Simulation summary

Calculations on tetragonal Ba₂Au₃InSn₄ (P4̄m2) with r2SCAN yield a CIELAB lightness L* of 79, a CIELAB a* of 0.00, a CIE b* of 2 and a C* (CIELAB color) of 2. Calculations on rhombohedral YAu₂Ga (R3̄m) with r2SCAN yield a CIELAB lightness L* of 86, a CIELAB a* of -1, a CIE b* of 31 and a C* (CIELAB color) of 31. Calculations on tetragonal LaVSi (P4/nmm) with r2SCAN yield a CIELAB lightness L* of 74, a CIELAB a* of 4, a CIE b* of 0.00 and a C* (CIELAB color) of 4. With r2SCAN, we obtain for cubic SrCaAgZn (F4̄3m) a CIELAB lightness L* of 68, a CIELAB a* of 13, a CIE b* of -12 and a C* (CIELAB color) of 17. With r2SCAN, we obtain for tetragonal IrAgZn₂ (P4/mmm) a CIELAB lightness L* of 77, a CIELAB a* of 0.00, a CIE b* of 7 and a C* (CIELAB color) of 7. Calculations on hexagonal Y₄GaC₂Bi (P6̄m2) with r2SCAN yield a CIELAB lightness L* of 75, a CIELAB a* of 1, a CIE b* of 10 and a C* (CIELAB color) of 10. With r2SCAN, we obtain for orthorhombic La₃Cu₂Ge₃ (Cmcm) a CIELAB lightness L* of 74, a CIELAB a* of 2, a CIE b* of 3 and a C* (CIELAB color) of 4. Calculations on YPtSi3 (P2/m) with r2SCAN yield a CIELAB lightness L* of 74, a CIELAB a* of 2, a CIE b* of 0.00 and a C* (CIELAB color) of 2. Calculations on Co2Sn5 (C2/c) with r2SCAN yield a CIELAB lightness L* of 81, a CIELAB a* of 0.00, a CIE b* of -1 and a C* (CIELAB color) of 2. Calculations on Sc2FeCu (P4/mmm) with r2SCAN yield a CIELAB lightness L* of 73, a CIELAB a* of 0.00, a CIE b* of 5 and a C* (CIELAB color) of 5. With r2SCAN, we obtain for tetragonal PdZn₈ (I4/mmm) a CIELAB lightness L* of 90, a CIELAB a* of -1, a CIE b* of 3 and a C* (CIELAB color) of 3. With r2SCAN, we obtain for orthorhombic Ca₆Ag₅Bi (Immm) a CIELAB lightness L* of 79, a CIELAB a* of 1, a CIE b* of 2 and a C* (CIELAB color) of 2. Calculations on tetragonal Sc₄ZnIn₃ (P4/mmm) with r2SCAN yield a CIELAB lightness L* of 77, a CIELAB a* of 2, a CIE b* of -1 and a C* (CIELAB color) of 2. Calculations on tetragonal TaIr₄Al₃ (P4/mmm) with r2SCAN yield a CIELAB lightness L* of 76, a CIELAB a* of -4, a CIE b* of 9 and a C* (CIELAB color) of 10. Calculations on orthorhombic Cu₂Au (Pnma) with r2SCAN yield a CIELAB lightness L* of 84, a CIELAB a* of 0.00, a CIE b* of 11 and a C* (CIELAB color) of 11. Calculations on Sc2Rh5BeB2 (P4/mbm) with r2SCAN yield a CIELAB lightness L* of 75, a CIELAB a* of -1, a CIE b* of 2 and a C* (CIELAB color) of 3.